compound, space group, functional, result
Th3UC4, Cmmm, DFT-r2SCAN, cell volume V 292.2 Å³; number of formula units Z 2
LiAg3O2, Pn-3m, DFT-PBEsol, cell volume V (12 atoms) 169.1 Å³
indium bismuthide, Fm-3m, DFT-r2SCAN, cell volume V (8 atoms) 245.5 Å³; volume per atom 30.68 Å³
SnGeSi4O12, C2, DFT-PBE, cell volume V 512.2 Å³; number of atoms in the cell 36
RuPtRh2Al8, C2/m, revPBE, cell volume V 422.0 Å³; number of atoms in the cell 24; volume per atom 17.58 Å³
AgHg8Zn3Se12, P1, r2SCAN+rVV10, cell volume V (24 atoms) 643.9 Å³
PtHg2, P-3m1, optB86b-vdW, cell volume V 57.18 Å³; number of atoms in the cell 3
Tm2Sn2O7, Fd-3m, DFT-HSE06, cell volume V 1089 Å³; number of formula units Z 8; volume per atom 12.38 Å³